{"formula": "tetragonal Au₂MnMg", "sg": "#123", "xc": "r2SCAN", "magnetisation [T]": 0.75, "spin polarisation at Fermi level [%]": -22}
{"formula": "hexagonal AlPdCe", "sg": "#189", "xc": "r2SCAN", "magnetisation [T]": 0.20, "spin polarisation at Fermi level [%]": 47}
{"formula": "triclinic CsPuS₂O₈", "sg": "#2", "xc": "r2SCAN", "magnetisation [T]": 0.28}
{"formula": "cubic PuKCs₂Br₆", "sg": "#225", "xc": "r²SCAN+rVV10", "magnetisation [T]": 0.14}
{"formula": "triclinic Nb₁₂Li₁₁O₃₆", "sg": "#1", "xc": "r2SCAN", "magnetisation [T]": 0.018}
{"formula": "monoclinic CrPtLi₄O₆", "sg": "#5", "xc": "r2SCAN", "magnetisation [T]": 0.22}
{"formula": "orthorhombic Ga₁₁Fe₄Mn₉", "sg": "#65", "xc": "r2SCAN", "magnetisation [T]": 0.13, "spin polarisation at Fermi level [%]": -3}
{"formula": "monoclinic C₉H₈ClCoN₃O₃", "sg": "#9", "xc": "r²SCAN+rVV10", "magnetisation [T]": 0.13}
{"formula": "monoclinic Tl₃Br₇F", "sg": "#8", "xc": "r²SCAN+rVV10", "magnetisation [T]": 0.030, "spin polarisation at Fermi level [%]": 34}
{"formula": "orthorhombic BiInLa₄O", "sg": "#63", "xc": "r²SCAN+rVV10", "magnetisation [T]": 0.087, "spin polarisation at Fermi level [%]": 36}
{"formula": "AgAu2F8", "sg": "C2", "xc": "r2SCAN", "magnetisation [T]": 0.071}
{"formula": "monoclinic UCrNa₂S₄", "sg": "#10", "xc": "r2SCAN", "magnetisation [T]": 0.41}
{"formula": "tetragonal In₂Ni₉Fe", "sg": "#123", "xc": "r2SCAN", "magnetisation [T]": 0.59, "spin polarisation at Fermi level [%]": -54}
{"formula": "rhombohedral Cr₈MnZn₃Se₁₆", "sg": "#160", "xc": "r2SCAN", "magnetisation [T]": 0.57}
{"formula": "cubic Al₁₃Cr₄Si₄", "sg": "#216", "xc": "r2SCAN", "magnetisation [T]": 0.083, "spin polarisation at Fermi level [%]": -24}
{"formula": "NbCo5", "sg": "Cmmm", "xc": "r2SCAN", "magnetisation [T]": 1.08, "spin polarisation at Fermi level [%]": -65}